First-principles data

r2SCAN gives TaTi (P2<sub>1</sub>/m, #11) an average net Bader charge per Ti atom of 0.65 e and an average net Bader charge per Ta atom of -0.65 e.
r2SCAN predicts that GdRu2P2 (I4/mmm) has a cell volume per atom of 15.8 Å^3/atom.
r²SCAN+U predicts that NpMoO4 (Cmmm) has a μ<sub>0M</sub> of 0.73 T.
r²SCAN + SOC predicts that valence-band holes in SnSr<sub>2</sub>S<sub>4</sub> (Ama2, #40) has a 900 K Seebeck coefficient when doped to 1e+18 carriers per cubic centimeter of 792 μV/K, a 900 K Seebeck coefficient when doped to 1e+19 carriers per cubic centimeter of 593 μV/K, a 900 K Seebeck coefficient when doped to 1e+20 carriers per cubic centimeter of 395 μV/K and a 900 K Seebeck coefficient when doped to 1e+21 carriers per cubic centimeter of 200 μV/K.
r2SCAN predicts that SnNi<sub>2</sub>La<sub>2</sub> (C2/c, #15) has a ρλ figure of merit along the worst transport axis of 55.0 ×10⁻¹⁶ Ω m².
r2SCAN gives Al<sub>4</sub>Pt<sub>13</sub>Y<sub>6</sub> (Im-3m, #229) (remark: without LO-TO splitting) a highest phonon wavenumber at q = 0 (without LO–TO splitting) of 362 cm⁻¹.
r²SCAN+rVV10 gives cadmium hydroxychloride (P6<sub>3</sub>mc, #186) a mean onsite force constant of the cadmium atoms of 122 N/m, a mean onsite force constant of the oxygen atoms of 370 N/m, a mean onsite force constant of the hydrogen atoms of 277 N/m and a mean onsite force constant of the chlorine atoms of 61 N/m.
r2SCAN gives PbHgCs<sub>2</sub> (Cmcm, #63) an average Cs vibrational frequency ω<sub>av</sub> of 42 cm⁻¹, an average Hg vibrational frequency ω<sub>av</sub> of 53 cm⁻¹ and an average Pb vibrational frequency ω<sub>av</sub> of 59 cm⁻¹.
r²SCAN+rVV10 gives PaNd<sub>2</sub>Rb<sub>2</sub>Se<sub>6</sub> (C2/m, #12) a net moment of the non-4f electrons of 1 μB per formula unit and a μ₀M (excl. 4f moments) of 0.031 T.
r²SCAN+rVV10 with HSE06 band edges gives a Se<sub>Cd</sub> center in ordered Cd<sub>0.5</sub>Zn<sub>0.5</sub>Se (I-42d, #122) (under the most favorable growth conditions for the defect) a ΔE<sub>f</sub>(q = +2) with the Fermi energy at the VBM of 0.96 eV, a ΔE<sub>f</sub>(q = +1) with the Fermi energy at the VBM of 1.02 eV, a ΔE<sub>f</sub>(q = 0) with the Fermi energy at the VBM of 1.50 eV, a ΔE<sub>f</sub>(q = -1) with the Fermi energy at the VBM of 3.14 eV and a ΔE<sub>f</sub>(q = -2) with the Fermi energy at the VBM of 4.86 eV.
a dielectric-dependent hybrid + SOC gives the NaTaO<sub>3</sub>/Na<sub>0.5</sub>K<sub>0.5</sub>NbO<sub>3</sub> heterojunction grown on NaTaO<sub>3</sub>(001) (remark: this method failed a lab check: barrier for electrons) an electron barrier from NaTaO3 into Na0.5K0.5NbO3 of -0.963 eV.
PET-OMat-S (machine-learned potential) predicts that FeMnLaGe<sub>2</sub> (I-4m2, #119) (fixed LaMnFeSi<sub>2</sub> cell) has a lowest optical-branch frequency at the BZ center (negative for an imaginary mode) of 112.2 cm⁻¹.
HSE06 predicts that a F<sub>O</sub> center in NH<sub>4</sub>Y(C<sub>2</sub>O<sub>4</sub>)(SO<sub>4</sub>)·H<sub>2</sub>O (P2<sub>1</sub>/c, #14) (Wyckoff position 4e at (0.18, 0.08, 0.95)) has a (+1/0) thermodynamic transition level above the valence band edge of 3.72 eV, a (+1/0) thermodynamic transition level below the conduction band edge of 1.51 eV, a (0/−1) thermodynamic transition level above the valence band edge of 4.11 eV and a (0/−1) thermodynamic transition level below the conduction band edge of 1.12 eV.
r²SCAN with HSE06 band edges predicts that a Na<sub>Zn</sub> center in indium gallium zinc oxide (R3m, #160) (under the most favorable growth conditions for the defect) (remark: further charges may be stable) has a defect formation energy E^f for a mid-gap Fermi level of 1.71 eV.
r²SCAN+rVV10 predicts that K3SiPo3 (C2/c) has a magnetic moment per atom of 0.00 μ_B/atom.
r2SCAN predicts that In<sub>3</sub>Pd<sub>2</sub>Y (Immm, #71) has a real part of the relative permittivity at 633 nm of -9.9 and an imaginary part of the dielectric function at 633 nm of 22.
r²SCAN+rVV10 predicts that a film of cubic AuZn(110) on orthorhombic YF<sub>3</sub>(010) has a minimum distance across the interface d<sub>min</sub> of 2.31 Å and an interface dipole of 0.802 eV.
r²SCAN+rVV10 gives K4Nb2S11 (Pca21) an effective hole mass parallel to b of 3.0 m_0 and a m<sub>h</sub>* along c of 18 m_0.
r²SCAN+rVV10 with HSE06 band edges gives F on Se's site in SbAs3Se6 (P21/m) (site 2e at 0.98 0.25 0.63, in the growth that favours it most) a ΔE<sub>f</sub>(q = +1) with the Fermi energy at the VBM of 0.21 eV, a ΔE<sub>f</sub>(q = 0) with the Fermi energy at the VBM of 1.11 eV and a ΔE<sub>f</sub>(q = -1) with the Fermi energy at the VBM of 1.56 eV.
HSE06 gives N on S's site in Cu2ZnSnS4 (Pmn21) (site 2a at 0 0.67 0.38) (remark: further charges may be stable) a (0/−1) thermodynamic transition level above the valence band edge of 0.55 eV and a (0/−1) thermodynamic transition level below the conduction band edge of 0.67 eV.
r2SCAN predicts that PdRh<sub>4</sub>La<sub>2</sub>As<sub>3</sub> (P-4m2, #115) has a C<sub>abs</sub>/V of a small sphere in water (400–700 nm) of 16 μm²/μm³ and a C<sub>abs</sub>/V of a small sphere in water (700–1350 nm) of 5.4 μm²/μm³.
r2SCAN predicts that Pt<sub>2</sub>CoK<sub>2</sub>S<sub>4</sub> (C2/m, #12) has a number of electrons in occupied 3p states per S atom of 4.7 and a barycentre of the filled part of the S 3p band referenced to the valence band edge E<sub>v</sub> of -4.16 eV.
r²SCAN+rVV10 predicts that Hg<sub>2</sub>KCl<sub>5</sub> (Cmcm, #63) has an E<sub>hull</sub> of 94 meV/atom, a cohesive energy of 2.26 eV atom⁻¹, a D<sub>calc</sub> of 4.13 g/cm3 and a formation enthalpy with spin-orbit coupling of -1.128 eV atom⁻¹.
HSE06 predicts that the Si<sub>In</sub>–Sn<sub>In</sub> center in cubic indium phosphide (F-43m, #216) (remark: at or just beyond a band edge in HSE06) has a (+2/+1) thermodynamic transition level above the valence band edge of 1.41 eV and a (+2/+1) thermodynamic transition level below the conduction band edge of -0.06 eV.